## MgO40Ti23 (Cm, no. 8)
DFT-HSE06 results
calculated energy band gap: 1.59 eV

## Co3Se4O10Cl2 (C2/m)
r2SCAN+U results
net magnetization: 0.12 T

## CeIr2P2Pu (P-3m1, no. 164)
DFT-r2SCAN results
magnetic moment: 0.00 Bohr magnetons per atom

## C2TaTi (P4/mmm, no. 123)
DFT-r2SCAN results
bulk modulus B: 305 GPa